{"formula": "Ti₂CN (101̄4)", "sg": "R3̄m, #166", "xc": "the study of adsorption in HSE06 (starting from r2SCAN's structures)", "Ead of O using HSE06 [eV]": 0.41}
{"formula": "ZrPO₄", "sg": "Cm, #8", "xc": "r²SCAN", "avg. Bader vol. (Zr) [Å^3]": 10.3, "avg. Bader vol. (P) [Å^3]": 8.5, "avg. Bader vol. (O) [Å^3]": 15.5}